orthorhombic Nb₆TaZr (Amm2) was studied in HSEsol, where its conventional cell volume (Z = 2) equals 287.9 Å³.
ThMn12-type titanium beryllide was studied in PBE0, where its cell volume (26 atoms) equals 220.5 Å³.
Pt3Rh2Se10 (C2/m) was studied in r²SCAN+rVV10, where its volume of the conventional unit cell equals 600.9 Å³ and its number of formula units Z equals 2.
tetragonal AlAuW₂ (I4/mmm) was studied in DFT-LDA, where its unit cell volume equals 122.3 Å³ and its number of atoms in the cell equals 8.
orthorhombic SnRh (Pnma) was studied in r2SCAN meta-GGA, where its unit cell volume (8 atoms) equals 150.0 Å³ and its volume per atom equals 18.75 Å³.
Within r2SCAN meta-GGA, InGa2Al3As6 (P3m1) is found to have a unit-cell volume of 284.7 Å³, a number of formula units Z of 1 and a volume per atom of 23.72 Å³.
NaBH4 (P42/nmc) was studied in PBEsol+D3(BJ), where its cell volume equals 97.05 Å³, its number of formula units Z equals 2 and its volume per atom equals 8.087 Å³.
tetragonal Fe₄YAs₂ (P4₂/mnm) was studied in DFT (PBE), where its unit cell volume equals 201.7 Å³ and its number of atoms in the cell equals 14.
Within PET-MAD-S 1.6 (machine-learned potential), tetragonal Mo₃WNb₄ (P4/mmm) is found to have a unit cell volume of 135.2 Å³, a number of formula units Z of 1 and a volume per atom of 16.90 Å³.
Within DFT (PBEsol), MnTe5 (P2/m) is found to have a unit cell volume (6 atoms) of 175.0 Å³.
rhombohedral mercury(II) hexafluorosilicate (R3̄) was studied in SevenNet-0 (machine-learned potential), where its volume of the conventional unit cell (hexagonal axes) equals 327.8 Å³ and its number of formula units Z equals 3.
Within r²SCAN+D3(BJ), orthorhombic TiZrHf₂N₂ (Amm2) is found to have a unit-cell volume of 175.4 Å³ and a number of formula units Z of 2.